DFT results

Crystal	Symmetry	System	Theory	Remark	Result
tetragonal potassium gold selenide (KAuSe₂)	P4/mbm, tetragonal	-	r2SCAN+rVV10	-	formation energy -0.7 eV/atom
tetragonal Ru₄PdGa₅ intermetallic	P4/mmm, tetragonal	-	DFT-r2SCAN	-	volume 14 Å³/atom
monoclinic S₂SeSn₅Te₂	C2/m, monoclinic	at the lattice parameters of Pb₅S₂SeTe₂	DFT-r2SCAN	-	mean distance to the nearest neighbour 2.959 Å; mean distance from the Sn site to its 6 nearest neighbours 3.128 Å
orthorhombic sodium lanthanum gallium sulfide (NaLaGa₄S₈)	Fddd, orthorhombic	small hole polaron	DFT-r2SCAN	-	trapping energy 0.12 eV; level above valence band 0.46 eV; distortion energy 0.34 eV
Cu(001) on TiO2(101) (anatase structure)	-	-	r2SCAN+rVV10 with HSE06 band edges	-	electron barrier 0.15 eV
KTlPuCl6	Cc	-	r2SCAN+U	-	site moments (Pu) 3.87 μB
MgPt2O4	I41/a	-	DFT-r2SCAN	-	volume 11 Å³/atom
NiPdSn4	P4/mmm	-	DFT-r2SCAN	-	field gradient Vzz (Ni) -0.60 ×10²¹ V/m²; field gradient's asymmetry (Ni) 0.00; quadrupole coupling size (Ni) 2.36 MHz; highest NQR line (Ni) 1.18 MHz; field gradient Vzz (Pd) 0.71 ×10²¹ V/m²; field gradient's asymmetry (Pd) 0.00
NaCl-type BiLu	-	-	DFT-HSE06	-	density of states within about 0.4 eV of the Fermi level 0.109 states/eV per atom
hexagonal sodium gallium germanide (NaGaGe)	P6₃/mmc, hexagonal	-	r2SCAN shifted to the HSE06 gap	-	refractive index at long wavelengths 4.52; electronic permittivity 20.4; refractive index at 589 nm 3.30; birefringence at long wavelengths 1.129; birefringence at 589 nm 2.430; onset of direct absorption at 1 per μm 0.99 eV
TiN(100) [Fm3̄m] on a BaCu₂O₂(001) [I4₁/amd] substrate	-	-	r2SCAN+rVV10 with HSE06 band edges	this method failed a lab check: a barrier's change between two metals on one substrate	electron barrier 0.199 eV; hole barrier 2.39 eV
orthorhombic ZrTa₃Ga₂ intermetallic	Fmm2, orthorhombic	(110) surface plane, 4.5-Å-thick slab	DFT-r2SCAN	-	mean distance to the nearest neighbour 2.656 Å; distance between the film's outermost nuclei 3.016 Å; shortest distance between two atoms 2.590 Å
rhombohedral gallium aluminum sulfide (GaAlS₃)	R32, rhombohedral	-	DFT-r2SCAN	-	calculated band gap 1.7 eV
orthorhombic DyIS	Pmmn, orthorhombic	-	r2SCAN+rVV10	-	rms displacement at 298 K (Dy, a) 0.094 Å; rms displacement at 298 K (Dy, b) 0.087 Å; rms displacement at 298 K (Dy, c) 0.134 Å; rms displacement at 298 K (S, a) 0.101 Å; rms displacement at 298 K (S, b) 0.080 Å; rms displacement at 298 K (S, c) 0.137 Å
cubic perovskite F₃NiTl	-	biaxially strained by +2% in the (110) plane	PBEsol+DMFT	-	largest lasting moment of a d shell in the paramagnet 1.939 μB; largest instantaneous moment of a d shell 1.955 μB
Se in place of Ge or Si at the interface of Si0.5Ge0.5 on Si(111)	-	1.95×10¹⁴ per cm²	DFT-HSE06	the alloy is an ordered stand-in	energy relative to the main interface site (in place of Si, in the interior of Si) 0.00 eV; energy relative to the main interface site (in place of Si, in the third atomic layer of Si) 0.00 eV; energy relative to the main interface site (in place of Si, in the first atomic layer of Si) 0.04 eV; energy relative to the main interface site (in place of Ge, in the interior of Si0.5Ge0.5) 0.00 eV
rhombohedral Hg₂Li₂PSb	R3m, rhombohedral	-1% axial strain in the [11̄00] direction	DFT-r2SCAN	without LO-TO splitting	highest zone-center phonon 294 cm-1
quadruple perovskite Cu₃HoMn₄O₁₂	-	-	r2SCAN+U	-	states at the Fermi level per eV per atom of its element (Ho 5d) 0.005; states at the Fermi level per eV per atom of its element (Cu 3d) 0.051; states at the Fermi level per eV per atom of its element (Mn 3d) 0.39; states at the Fermi level per eV per atom of its element (O 2p) 0.074
Y2Sc2Se3S	Pm	-3% biaxial strain in the (001) plane	DFT-HSE06	-	lowest optical phonon at the zone centre (negative if imaginary) 103.5 cm⁻¹
ZrGa2-type Al₂Ti	-	-	DFT-PBEsol	-	lowest optical phonon at the zone centre (negative if imaginary) 219.4 cm⁻¹
P63/mmc Ti2GaC(0001) on P63/mmc Ti3Al(0001)	-	-	r2SCAN+rVV10	-	work of separation 4.20 J/m²; shortest distance across 2.68 Å; contact potential 0.219 eV
FrNaHgS2	I-4m2	-	PET-MAD-S 1.6+D3(BJ) (machine-learned potential)	-	lowest optical phonon at the zone centre (negative if imaginary) 38.15 cm⁻¹
cubic ytterbium telluride (YbTe)	Fm3̄m, cubic	(100) surface plane	r2SCAN+rVV10	-	work function 2.9 eV
orthorhombic calcium bismuth niobium oxide (Ca₂BiNbO₆)	Cmc2₁, orthorhombic	-	DFT-r2SCAN	-	static dielectric constant 12
VRuP	F-43m	-	DFT-HSE06	-	calculated band gap 1.1 eV
monoclinic La₈RhAg₂ intermetallic	C2/m, monoclinic	-	DFT-r2SCAN	metallic, and in good metals electrons carry most of the heat	bulk over shear modulus 3.23; longitudinal sound speed 2.70 km/s; transverse sound speed 1.27 km/s; mean sound speed 1.42 km/s; Debye temperature 134 K; minimum lattice thermal conductivity 0.29 W/(m K)
Ca2Cr2O7	C2/m	-	r2SCAN+U	-	electron mass (at 4° from [101]) 4.8 m_e; electron mass (along b) 7.1 m_e; electron mass (at 17° from [10−1]) 9.8 m_e
LaPt2Si	Cmcm	-	DFT-r2SCAN	-	elastic constant (C44) 50.0 GPa; elastic constant (C55) 15.8 GPa; elastic constant (C66) 29.2 GPa
monoclinic thallium indium sulfide (TlIn₃S₅)	C2/m, monoclinic	(001) surface plane, terminated by half a layer of In, with S beneath, from the bulk band edges	DFT-HSE06	-	surface ionization energy 6.2 eV
Cs2RbGaF6	Fm-3m	-	DFT-PBEsol	without LO-TO splitting	highest zone-center phonon 515 cm-1
tetragonal copper manganese sulfide (CuMnS₂)	P4̄m2, tetragonal	-	DFT-r2SCAN	-	magnetic moment 1.0 μB/atom
tetragonal rubidium thallium indium selenide (Rb₂TlInSe₄)	I4̄, tetragonal	-	r2SCAN+rVV10 shifted to the HSE06 gap	-	refractive index at long wavelengths 2.40; electronic permittivity 5.74; refractive index at 589 nm 2.73; birefringence at long wavelengths 0.228; birefringence at 589 nm 0.275; onset of direct absorption at 1 per μm 1.73 eV